First-principles data

compound; symmetry; theory; cell volume V [Å³]; number of atoms in the cell; volume per atom [Å³]
NiSi; Pmmn, No. 59; DFT-LDA; 44.13; 4; 11.03